Calculations on PuIBrCl (space group Imm2) with r²SCAN+rVV10 yield a site moments (Pu) of 4.74 μB, a site moments (I) of -0.05 μB and a site moments (Br) of -0.04 μB.